Formula & Symmetry & Method & Result \\
\hline
tetragonal ordered Hf0.2Zr0.8N & I4/m & r2SCAN meta-GGA & Hf 5d projected DOS at the Fermi level (states/eV per Hf atom) 0.35; Zr 4d projected DOS at the Fermi level (states/eV per Zr atom) 0.54; N 2p projected DOS at the Fermi level (states/eV per N atom) 0.11 \\
orthorhombic Ca3ZnSi2 & Pnma & r2SCAN meta-GGA & Ca 3d projected DOS at the Fermi level (states/eV per Ca atom) 0.30; Zn 3d projected DOS at the Fermi level (states/eV per Zn atom) 0.009; Si 3p projected DOS at the Fermi level (states/eV per Si atom) 0.29 \\
BaIrO3 & P63mc & r2SCAN meta-GGA & Ba 5d projected DOS at the Fermi level (states/eV per Ba atom) 0.054; Ir 5d projected DOS at the Fermi level (states/eV per Ir atom) 1.22; O 2p projected DOS at the Fermi level (states/eV per O atom) 0.37 \\
tetragonal Zr2RhGa2 & P4/mbm & r2SCAN meta-GGA & Zr 4d projected DOS at the Fermi level (states/eV per Zr atom) 0.75; Rh 4d projected DOS at the Fermi level (states/eV per Rh atom) 0.45; Ga 4s projected DOS at the Fermi level (states/eV per Ga atom) 0.018; Ga 4p projected DOS at the Fermi level (states/eV per Ga atom) 0.17 \\
hexagonal ScRh6Si4 & P-6m2 & r2SCAN meta-GGA & Sc 3d projected DOS at the Fermi level (states/eV per Sc atom) 0.44; Rh 4d projected DOS at the Fermi level (states/eV per Rh atom) 0.37; Si 3p projected DOS at the Fermi level (states/eV per Si atom) 0.14 \\
hexagonal Y2InC & P6_3/mmc & r2SCAN meta-GGA & Y 4d projected DOS at the Fermi level (states/eV per Y atom) 0.49; In 5s projected DOS at the Fermi level (states/eV per In atom) 0.060; In 5p projected DOS at the Fermi level (states/eV per In atom) 1.12; C 2p projected DOS at the Fermi level (states/eV per C atom) 0.12 \\
orthorhombic ScPtGaSi & Amm2 & r2SCAN meta-GGA & Sc 3d projected DOS at the Fermi level (states/eV per Sc atom) 0.52; Pt 5d projected DOS at the Fermi level (states/eV per Pt atom) 0.14; Ga 4s projected DOS at the Fermi level (states/eV per Ga atom) 0.023; Ga 4p projected DOS at the Fermi level (states/eV per Ga atom) 0.16; Si 3p projected DOS at the Fermi level (states/eV per Si atom) 0.12 \\
HfTi4S8 & R-3m & r2SCAN meta-GGA & Hf 5d projected DOS at the Fermi level (states/eV per Hf atom) 0.35; Ti 3d projected DOS at the Fermi level (states/eV per Ti atom) 1.26; S 3p projected DOS at the Fermi level (states/eV per S atom) 0.096 \\
CuNiCo4S8 & F-43m & r2SCAN meta-GGA & Cu 3d projected DOS at the Fermi level (states/eV per Cu atom) 0.21; Ni 3d projected DOS at the Fermi level (states/eV per Ni atom) 1.21; Co 3d projected DOS at the Fermi level (states/eV per Co atom) 0.42; S 3p projected DOS at the Fermi level (states/eV per S atom) 0.31 \\
Y6Pd2Al & Immm & r2SCAN meta-GGA & Y 4d projected DOS at the Fermi level (states/eV per Y atom) 0.81; Pd 4d projected DOS at the Fermi level (states/eV per Pd atom) 0.11; Al 3p projected DOS at the Fermi level (states/eV per Al atom) 0.26 \\
Sr3Rh3P2 & Pnma & r2SCAN meta-GGA & Sr 4d projected DOS at the Fermi level (states/eV per Sr atom) 0.28; Rh 4d projected DOS at the Fermi level (states/eV per Rh atom) 0.34; P 3p projected DOS at the Fermi level (states/eV per P atom) 0.22 \\
tetragonal CaW2Al4 & I4/mmm & r2SCAN meta-GGA & Ca 3d projected DOS at the Fermi level (states/eV per Ca atom) 0.22; W 5d projected DOS at the Fermi level (states/eV per W atom) 1.17; Al 3p projected DOS at the Fermi level (states/eV per Al atom) 0.15 \\
rhombohedral SrCaPdZn & R3m & r2SCAN+rVV10 & Sr 4d projected DOS at the Fermi level (states/eV per Sr atom) 0.60; Ca 3d projected DOS at the Fermi level (states/eV per Ca atom) 0.42; Pd 4d projected DOS at the Fermi level (states/eV per Pd atom) 0.11; Zn 3d projected DOS at the Fermi level (states/eV per Zn atom) 0.006 \\
hexagonal Nb2CoNi3 & P6_3/mmc & r2SCAN meta-GGA & Nb 4d projected DOS at the Fermi level (states/eV per Nb atom) 1.78; Co 3d projected DOS at the Fermi level (states/eV per Co atom) 0.94; Ni 3d projected DOS at the Fermi level (states/eV per Ni atom) 0.84 \\
TaNiRuZn & F-43m & r2SCAN meta-GGA & Ta 5d projected DOS at the Fermi level (states/eV per Ta atom) 0.73; Ni 3d projected DOS at the Fermi level (states/eV per Ni atom) 0.87; Ru 4d projected DOS at the Fermi level (states/eV per Ru atom) 0.60; Zn 3d projected DOS at the Fermi level (states/eV per Zn atom) 0.015 \\
orthorhombic La3SnO & Cmmm & r2SCAN+rVV10 & La 5d projected DOS at the Fermi level (states/eV per La atom) 0.88; La 4f projected DOS at the Fermi level (states/eV per La atom) 0.14; Sn 5s projected DOS at the Fermi level (states/eV per Sn atom) 0.012; Sn 5p projected DOS at the Fermi level (states/eV per Sn atom) 0.23; O 2p projected DOS at the Fermi level (states/eV per O atom) 0.056 \\
orthorhombic Sc2ZrIr3 & Cmmm & r2SCAN meta-GGA & Sc 3d projected DOS at the Fermi level (states/eV per Sc atom) 0.27; Zr 4d projected DOS at the Fermi level (states/eV per Zr atom) 0.34; Ir 5d projected DOS at the Fermi level (states/eV per Ir atom) 0.25 \\
orthorhombic Ca3Co2Sn7 & Cmmm & r2SCAN meta-GGA & Ca 3d projected DOS at the Fermi level (states/eV per Ca atom) 0.32; Co 3d projected DOS at the Fermi level (states/eV per Co atom) 1.23; Sn 5s projected DOS at the Fermi level (states/eV per Sn atom) 0.085; Sn 5p projected DOS at the Fermi level (states/eV per Sn atom) 0.40 \\
tetragonal La2AuGa10 & I4/mmm & r2SCAN meta-GGA & La 5d projected DOS at the Fermi level (states/eV per La atom) 0.31; La 4f projected DOS at the Fermi level (states/eV per La atom) 0.13; Au 5d projected DOS at the Fermi level (states/eV per Au atom) 0.057; Ga 4s projected DOS at the Fermi level (states/eV per Ga atom) 0.054; Ga 4p projected DOS at the Fermi level (states/eV per Ga atom) 0.16 \\
tetragonal RhIrGaAl & P4mm & r2SCAN meta-GGA & Rh 4d projected DOS at the Fermi level (states/eV per Rh atom) 0.53; Ir 5d projected DOS at the Fermi level (states/eV per Ir atom) 0.34; Ga 4s projected DOS at the Fermi level (states/eV per Ga atom) 0.015; Ga 4p projected DOS at the Fermi level (states/eV per Ga atom) 0.13; Al 3p projected DOS at the Fermi level (states/eV per Al atom) 0.13 \\
orthorhombic Ba3Cu2Sn7 & Cmmm & r2SCAN meta-GGA & Ba 5d projected DOS at the Fermi level (states/eV per Ba atom) 0.40; Cu 3d projected DOS at the Fermi level (states/eV per Cu atom) 0.10; Sn 5s projected DOS at the Fermi level (states/eV per Sn atom) 0.054; Sn 5p projected DOS at the Fermi level (states/eV per Sn atom) 0.40 \\
orthorhombic Nb6Mo5Cu & Immm & r2SCAN meta-GGA & Nb 4d projected DOS at the Fermi level (states/eV per Nb atom) 0.62; Mo 4d projected DOS at the Fermi level (states/eV per Mo atom) 0.56; Cu 3d projected DOS at the Fermi level (states/eV per Cu atom) 0.30 \\
monoclinic Hf2AlGe & P2_1/m & r2SCAN meta-GGA & Hf 5d projected DOS at the Fermi level (states/eV per Hf atom) 0.74; Al 3p projected DOS at the Fermi level (states/eV per Al atom) 0.12; Ge 4s projected DOS at the Fermi level (states/eV per Ge atom) 0.005; Ge 4p projected DOS at the Fermi level (states/eV per Ge atom) 0.066 \\
monoclinic Cu2Au4Zn5 & P2/m & r2SCAN meta-GGA & Cu 3d projected DOS at the Fermi level (states/eV per Cu atom) 0.079; Au 5d projected DOS at the Fermi level (states/eV per Au atom) 0.074; Zn 3d projected DOS at the Fermi level (states/eV per Zn atom) 0.004 \\